- CsKZrS3 (C2/c, monoclinic), Ba_K: r2SCAN+rVV10 with HSE06 band edges (remark: further charges may be stable) zero-phonon line energy E_ZPL for capture of a hole by the defect with charge 0 2.30 eV, dFC (hole capture, initial charge state 0) 0.51 eV, mean phonon energy Eph for capture of a hole by the 0 charge state 31 meV, lower limit on the Huang–Rhys factor for hole capture by a center of charge 0 16.7, classical hole capture barrier (q = 0) 1.55 eV, photoluminescence peak energy for radiative recombination of a valence-band hole with the defect in charge state 0 1.78 eV
- B1 RbCl: HSE06+D3 computed minimum direct band gap 6.42 eV [measured: band gap 8.2 eV (rocksalt, 80 K, direct, Γ15(3/2)-Γ1 interband threshold, optical absorption)]
- AgAuGeO2 (C2/c, monoclinic): WC mh* (harmonic average over directions) 0.486 m₀
- La2PtZn4Ga3 (P-4m2, tetragonal): r²SCAN ratio of absorption cross-section to particle volume for a small sphere suspended in water at wavelengths of 400 to 700 nm 18 μm²/μm³, ratio of absorption cross-section to particle volume for a small sphere suspended in water at wavelengths of 700 to 1350 nm 5.1 μm²/μm³
- IrSbP (P21212): r²SCAN mean atomic volume 18.7 Å^3/atom
- ordered Hf0.75Ti0.25S2 (C2/m, monoclinic): PET-OMAD-S (machine-learned potential) (remark: without LO-TO splitting) highest optical phonon frequency at Γ 405 1/cm
- Ga0.6Mg0.4O1.11N0.12/GaN heterojunction: r²SCAN (remark: a learned potential made the glass) density of the dielectric 4.339 g/cm^3, relative permittivity of the insulating film at optical frequencies 3.409
- YNi2Si2 (P4/nmm, tetragonal): HSE12s DOS within ~0.4 eV of EF 0.359 states/eV per atom
- amorphous HfO2, Ba on Hf's site, mean over sites: r²SCAN (remark: the same calculation in HSE06 failed its lab check; a learned potential made the glass) (-1/0) thermodynamic transition level above the valence band edge 1.80 eV, (-2/-1) thermodynamic transition level above the valence band edge 0.81 eV, (-2/0) thermodynamic transition level above the valence band edge 1.31 eV
- NbAl2C3 (P63/mmc, hexagonal): r2SCAN+rVV10 calculated density 4.48 g/cm^3, formation energy with respect to competing phases 96 meV per atom, cohesive energy per atom 6.49 eV per atom, electronic DOS g(EF) 0.09 per eV per atom
- CsAgScCl5 (C2/c, monoclinic): r2SCAN+rVV10 electric field gradient Vzz at Cs -5.93 ×10²¹ V/m², (Vxx − Vyy)/Vzz at the Cs site 0.72, absolute value of the nuclear quadrupole coupling constant of cesium 0.492 MHz, highest-frequency Cs NQR line 0.100 MHz, electric field gradient Vzz at Ag 5.41 ×10²¹ V/m², (Vxx − Vyy)/Vzz at the Ag site 0.60
- Bi2Cu2O5 (Pna21, orthorhombic): r2SCAN+rVV10 highest magnetic moment on any atom 0.60 μ_B, μ0M 0.00 T, energetic preference for ferromagnetism over the lowest-lying alternative ordering -13 meV per magnetic atom
- monoclinic SrNb2O6, Li_Sr: r2SCAN with HSE06 band edges number of unpaired electrons per defect of charge +3 0.00, number of unpaired electrons per defect of charge +2 1, number of unpaired electrons per defect of charge +1 0.00, number of unpaired electrons per defect of charge -1 0.00
- RhC6N6H3 (P-31m), -2.4% biaxial strain in the (0001) plane: PBEsol+DMFT maximum dynamically screened moment of a d shell in the paramagnetic state 0.033 μ_B, highest instantaneous on-site magnetic moment of the d electrons 1.214 μ_B
- VMoPd3 (C2/m): r²SCAN dNN(Mo–Mo) 2.61 Å, dNN(Pd–Pd) 2.67 Å, nearest-neighbour Mo–Pd distance 2.71 Å, nearest-neighbour V–Pd distance 2.72 Å
- HoMoC2 (Pnma, orthorhombic): r²SCAN E_form -0.40 eV per atom
- C8H6ClN3O2S4 (P-1, triclinic): r2SCAN+rVV10 shear modulus of elasticity 4.9 GPa, modulus of elasticity 13.1 GPa, transverse contraction ratio 0.33, calculated density 1.79 g/cm^3, bulk modulus under hydrostatic loading 11.5 GPa, universal anisotropy index A^U 3.6
- Mg2Pd6Au (P42/mnm): r²SCAN mean atomic volume 15.5 Å^3/atom
- Ba2CaPdO6 (Fm-3m): r²SCAN E_form -2.01 eV per atom
- Ti2Cu3 (P4/nmm): r²SCAN spectral reflectance R(λ) at 450 nm 47 %, spectral reflectance R(λ) at 550 nm 55 %, spectral reflectance R(λ) at 633 nm 54 %, spectral reflectance R(λ) at 650 nm 54 %
- ZnSbF6 (P-1, triclinic), without spin polarization: r2SCAN+U+rVV10 E_form -2.50 eV per atom
- Ti3CN2 (Immm): phonons alone in r2SCAN, at 300 K r2SCAN electron mean free path at 300 K 5.7 nm
- orthorhombic GeSe(001) on top of tetragonal CuGaS2(110): r2SCAN+rVV10 work of separation per unit area 0.452 J/m^2, minimum interfacial distance 2.40 Å, interfacial dipole shift -0.850 eV
- LaY2Pd (Cmcm): r²SCAN average QTAIM atomic volume of La 32.7 Å^3, average QTAIM atomic volume of Y 25.4 Å^3, average QTAIM atomic volume of Pd 35.8 Å^3
- K3Ag3SbAs (R3m), at 3 GPa: GW (G₀W₀@HSE06) computed minimum direct band gap 1.698 eV, median optical transition energy 3.706 eV
- Y3MgPt12 (P4/mmm, tetragonal): r²SCAN (remark: metallic, and in good metals electrons carry most of the heat) Pugh's ratio B/G 2.55, P-wave velocity VP 4.21 km s⁻¹, transverse sound velocity 2.13 km s⁻¹, mean sound speed 2.39 km s⁻¹, θD 279 K, glass limit of κ_lat 0.72 W/mK
- MgZn7Se8 (F-43m), holes: HSE06 + spin-orbit coupling Seebeck coefficient α for a doping density of 1e+18/cm³ at 600 K 609 uV/K, Seebeck coefficient α for a doping density of 1e+19/cm³ at 600 K 411 uV/K, Seebeck coefficient α for a doping density of 1e+20/cm³ at 600 K 224 uV/K, Seebeck coefficient α for a doping density of 1e+21/cm³ at 600 K 86 uV/K
- BaH2P2O6·2H2O (C2221, orthorhombic): HSE06 computed minimum direct band gap 7.38 eV, bandgap calculated with spin–orbit coupling (SOC) 7.03 eV
- Ni3GeAs (Pmmn, orthorhombic): r²SCAN spectral reflectance R(λ) at 450 nm 39 %, spectral reflectance R(λ) at 550 nm 47 %, spectral reflectance R(λ) at 633 nm 53 %, spectral reflectance R(λ) at 650 nm 54 %
- ordered Mg0.5Zn0.5S (P-4m2, tetragonal): AMSET without the carriers' screening of phonons (r2SCAN's bands fitted to HSE06's, with spin-orbit coupling) electron mobility at 900 K (AMSET) 32 cm²/Vs, peak n-type thermoelectric power factor S²σ at 900 K from AMSET 3.9 μW/(cm K²), Seebeck coefficient calculated with AMSET at 900 K and an electron concentration of 10¹⁹ cm⁻³ -256 uV/K, ZT at optimal n-type doping (T = 900 K, assumed κL) 0.27, electron drift mobility along the second-best axis at T = 900 K from AMSET 32 cm²/Vs, Fröhlich scattering rate for electrons in the pristine material at 900 K 198.8 per ps
- LiNbWO6 (P-421m): r2SCAN shifted to the HSE06 gap energy at which direct absorption first reaches 1 per micrometre 4.34 eV, computed absorption onset energy minus bandgap 0.44 eV, energy at which direct absorption first reaches 10 per micrometre 4.64 eV, direct contribution to the absorption coefficient at 589 nm 0.00 per μm, ideal solar conversion efficiency of a 0.5 micron thick PV cell without phonon-assisted absorption 0.0 %
- SrPdTeO6 (P312, trigonal): r2SCAN+rVV10 κ_lat along the a axis at 300 K from the phonon Boltzmann equation in r2SCAN 12.31 W/mK, phonon thermal conductivity along b at 300 K from r²SCAN Boltzmann transport calculations 12.31 W/mK, κL along c at 300 K (r2SCAN-BTE) 5.03 W/mK, cutoff MFP giving half of the total lattice thermal conductivity at 300 K by the BTE with the r2SCAN meta-GGA 34.1 nm, Tr(κL)/3 of the isotopically pure material at 300 K (BTE, r2SCAN functional) 10.04 W/mK, 4ph scattering rate Γ_4ph normalised by the total rate for heat-carrying modes at 300 K (BTE with r2SCAN force constants) 4.4 %